Calculated properties

Calculations on BiAlO$_3$ [Pmc2$_1$, orthorhombic] with DFT-r2SCAN yield a strongest Raman line of 224 cm-1, a strongest Raman line percent of area of 22, a strongest Raman line efficiency of 290 ×10⁻⁹ per cm per sr, a total Raman efficiency of 1300 ×10⁻⁹ per cm per sr and a mean electronic permittivity of 5.07.
Calculations on Zr$_2$Co [C2/m, monoclinic] with DFT-r2SCAN yield a computed band gap of 0.00 eV. In the lab, Zr2Co (I4/mcm) shows a band gap of 0 eV (a metal, no gap).
Calculations on Sr$_4$Co$_3$IrO$_{12}$ [Im-3m, cubic] with DFT-r2SCAN yield a magnetic moment of 0.61 μB/atom.
With r²SCAN+U, we obtain for MnPtO$_3$ [R-3, rhombohedral] a shear modulus of 51 GPa and a Young's modulus of 140 GPa.
With r²SCAN+U, we obtain for AgCuNiF$_6$ [P-31c, trigonal] a distance to the next valence band of its spin of 0.00 eV.
Calculations on ordered Mg$_{0.5}$Cd$_{0.5}$Se [Pna2$_1$, orthorhombic] with DFT-HSE06 yield a computed band gap of 2.64 eV.
Calculations on Ti2SnO6 [P-31m] with HSEsol yield a formation energy of -2.74 eV/atom.
Calculations on Li2AgLaI6 [R3] with r²SCAN+rVV10 yield a computed least direct gap with spin-orbit coupling of 2.96 eV.
Calculations on Rb$_2$Ag$_2$SrBr$_6$ [C2/m, monoclinic] with r²SCAN+rVV10 yield a volume of 35.3 Å³/atom.
Calculations on SrIn2N2 [P63/mmc] with DFT-r2SCAN yield a mean on site force constant (Sr) of 129 N/m, a mean on site force constant (In) of 157 N/m and a mean on site force constant (N) of 146 N/m.
Calculations on BeCd$_3$Se$_4$ [I-42m, tetragonal] with DFT-PBEsol yield a lowest optical phonon at the zone centre (negative if imaginary) of 47.74 cm⁻¹.
Calculations on Rb3(B12H12)Br [R-3m] with DFT-r2SCAN yield a shear modulus of 10.9 GPa, a Young's modulus of 26.9 GPa, a Poisson ratio of 0.23, a density of 2.33 g/cm³, a hydrostatic bulk modulus of 16.7 GPa and a universal anisotropy index of 0.31.
With r²SCAN+rVV10, we obtain for (NH4)4(HTeOF3)(HTeSO5F3)(SO4) [P1] an electrons per atom (filled shells, N 2p) of 4.2, a band centre from the valence band top (filled shells, N 2p) of -6.68 eV, an electrons per atom (filled shells, H 1s) of 0.4, a band centre from the valence band top (filled shells, H 1s) of -6.91 eV, an electrons per atom (filled shells, Te 5s) of 1.6 and a band centre from the valence band top (filled shells, Te 5s) of -8.05 eV.
With r²SCAN+rVV10, we obtain for Na$_2$CeThTe$_4$ [P2/m, monoclinic] a states at Fermi level with spin-orbit coupling of 0.61 per eV per atom.
With DFT-r2SCAN, we obtain for 193Ir Mössbauer spectroscopy of LaIr$_4$In$_2$Ge$_4$ [I-42m, tetragonal] an isomer shift against Ir metal (Ir) of -0.39 mm/s.
With r²SCAN+rVV10, we obtain for MoBSe3 [P-3m1] a magnetic moment of 0.00 μB/atom.
Calculations on Sr$_2$MgGa$_7$ [C222, orthorhombic] with optB86b-vdW (remark: doubtful: it includes the strain energy of another functional's geometry) yield a formation energy of -0.44 eV/atom.
With DFT-r2SCAN, we obtain for Tc3Al on amorphous ZrO2 (remark: a learned potential made the glass; this method failed a lab check: effective work function on HfO₂) an effective work function of 4.034 eV.
Calculations on Pt$_2$SnS$_6$ [C2/m, monoclinic] with r²SCAN+rVV10 yield an electron mass (at 12° from [101]) of 0.62 m_e, an electron mass (along b) of 0.63 m_e and an electron mass (at 4° from [10−1]) of 1.3 m_e.
With r²SCAN+rVV10 with HSE06 band edges, we obtain for P-4m2 AlInAs2(100) [zincblende (110)] on Pm-3m BaZrO3(110) a valence offset (film less substrate) of 3.47 eV and a conduction offset (film less substrate) of 0.193 eV.
Calculations on AgMo$_2$O$_2$(PO$_4$)(P$_2$O$_7$) [P2$_1$/c, monoclinic] with r²SCAN+U yield an energy above hull of 0.0 meV/atom and a density of 3.98 g/cm³.
Calculations on Ca2Pd2GaAl [Ibam] with DFT-r2SCAN yield a states at the Fermi level per eV per atom of its element (Ca 3d) of 0.44, a states at the Fermi level per eV per atom of its element (Pd 4d) of 0.20, a states at the Fermi level per eV per atom of its element (Ga 4s) of 0.057, a states at the Fermi level per eV per atom of its element (Ga 4p) of 0.59 and a states at the Fermi level per eV per atom of its element (Al 3p) of 0.56.
Calculations on W$_2$Ru$_3$Os$_3$ [Pm, monoclinic] with DFT-r2SCAN yield a states at the Fermi level per eV per atom of its element (W 5d) of 0.49, a states at the Fermi level per eV per atom of its element (Ru 4d) of 0.95 and a states at the Fermi level per eV per atom of its element (Os 5d) of 0.84.
With SCAN0, we obtain for H$_2$ZnF$_4$ [C2/m, monoclinic] a computed smallest direct gap of 8.134 eV.